We ran r²SCAN on the (31-1) facet of thorium titanate (ThTi₂O₆) (space group No. 15) (2 O termination above O, from the bulk band edges) and found that its surface electron affinity (EA) is 3.44 eV. We ran r²SCAN on the (001) facet of LaBN₂ (space group No. 2) (LaN termination above N, from the bulk band edges) and found that its surface electron affinity (EA) is 0.49 eV. We ran HSE on the (100) facet of barium hydroxybromide (Ba(OH)Br) (space group No. 62) (Br termination above O, from the bulk band edges) and found that its surface electron affinity (EA) is 2.01 eV. When the (010) facet of BaCrF₅ (space group No. 19) (F termination above 2 F, from the bulk band edges) is calculated with r²SCAN+U, the surface electron affinity (EA) is 2.89 eV. We ran HSE on the (10-12) facet of LaInWO₆ (space group No. 163) (O termination above 2 O, from the bulk band edges) and found that its surface electron affinity (EA) is 3.75 eV. When the (110) facet of MnTi₂O₄ (space group No. 88) (O termination above Ti₂O₂, from the bulk band edges) is calculated with HSE, the surface electron affinity (EA) is 2.56 eV. When the (11-20) facet of CdGa₄Sb₄Se (space group No. 160) (CdGa₄Sb₄Se termination above CdGa₄Sb₄Se, from the bulk band edges) is calculated with HSE, the surface electron affinity (EA) is 4.04 eV. When the (001) facet of Ag₂TlAsS₄ (space group No. 23) (thickness t = 12.1 Å) is calculated with HISS, the surface electron affinity (EA) is 3.77 eV. When the (100) facet of InAl₂As₃ (space group No. 31) (thickness t = 4.1 Å) is calculated with rev-vdW-DF2, the surface electron affinity (EA) is 3.60 eV. We ran HSE on the (110) facet of ordered Ba₀.₅Ca₀.₅O₂ (space group No. 2) (O termination above O and BaCa, from the bulk band edges) and found that its surface electron affinity (EA) is 0.06 eV. When the (20-1) facet of KTeOF₃ (space group No. 4) (half a plane of F termination above K, Te, half a plane of F and O₂F₂, from the bulk band edges) is calculated with HSE, the surface electron affinity (EA) is 2.01 eV. We ran HSE on the (10-1) facet of CsCeF₅ (space group No. 14) (3 F termination above 2 F, F, CsCeF₃, Cs₂Ce₂F₂, CsCeF₃, F, 2 F and 2 F, from the bulk band edges) and found that its surface electron affinity (EA) is 5.21 eV. When the (110) facet of NaErCl₄ (space group No. 13) (Cl termination above Cl, from the bulk band edges) is calculated with HSE (remark: 4f levels left out), the surface electron affinity (EA) is 2.95 eV. We ran r²SCAN+U on the (110) surface of CaVO3 (space group P-1) (ending in O over O and Ca, from the bulk band edges) and found that its surface electron affinity (EA) is 2.74 eV. We ran r²SCAN+rVV10 on the (100) facet of MgAg₂GeS₄ (space group No. 82) (thickness t = 11.3 Å) and found that its surface electron affinity (EA) is 4.64 eV. We ran r²SCAN+rVV10 on the (101) facet of Tl₆SCl₄ (space group No. 128) (Cl termination above Tl, from the bulk band edges) and found that its surface electron affinity (EA) is 3.17 eV. When the (010) facet of CaMgF₄ (space group No. 15) (thickness t = 10.8 Å) is calculated with HSE, the surface electron affinity (EA) is 1.94 eV. When the (001) facet of Ba₄As₂Te (space group No. 141) (half a plane of Te termination above 2 Ba, from the bulk band edges) is calculated with r²SCAN+rVV10, the surface electron affinity (EA) is 2.25 eV. When the (100) facet of iron(II) selenate (FeSeO₄) (space group No. 31) (thickness t = 11.9 Å) is calculated with r²SCAN (remark: not the ground state), the surface electron affinity (EA) is 4.82 eV. When the (11-20) facet of Cs₄HgP₂ (space group No. 166) (thickness t = 6.1 Å) is calculated with HSE, the surface electron affinity (EA) is 0.98 eV. When the (101) facet of orthorhombic distrontium germanide (Sr termination above SrGe, from the bulk band edges) is calculated with HSE, the surface electron affinity (EA) is 1.71 eV. We ran BEEF-vdW on the (100) surface of Fr2RbNbTe4 (space group I-42m) (9.2 Å film) (remark: doubtful: the cells may differ in a second way, such as a distortion that only some of them made, so their differences needn't come from the stated change) and found that its surface electron affinity (EA) is 3.69 eV. We ran PBEsol+D3 on the (11-20) facet of Sr₂AsI (space group No. 166) (thickness t = 9.1 Å) and found that its surface electron affinity (EA) is 1.87 eV. We ran HSE on the (001) facet of BaVO₂(AsO₄) (space group No. 14) (O termination above BaV, from the bulk band edges) and found that its surface electron affinity (EA) is 4.02 eV.